First-principles data

r2SCAN gives Nd₂Si₂O₇ [P2₁/c, monoclinic] a number of electrons in occupied 5d states per Nd atom of 1.1, a VBM-referenced center of mass of the occupied Nd 5d partial DOS of -2.84 eV, a number of electrons in occupied 3p states per Si atom of 0.9, a VBM-referenced center of mass of the occupied Si 3p partial DOS of -4.07 eV, a number of electrons in occupied 2p states per O atom of 5.0 and a VBM-referenced center of mass of the occupied O 2p partial DOS of -2.40 eV.
r2SCAN+rVV10 predicts that C₇H₅F₂NO₂ [P2₁2₁2₁, orthorhombic] has a number of electrons in occupied 2p states per C atom of 2.6, a VBM-referenced center of mass of the occupied C 2p partial DOS of -4.91 eV, a number of electrons in occupied 1s states per H atom of 0.6, a VBM-referenced center of mass of the occupied H 1s partial DOS of -6.37 eV, a number of electrons in occupied 2p states per O atom of 4.6 and a VBM-referenced center of mass of the occupied O 2p partial DOS of -3.42 eV.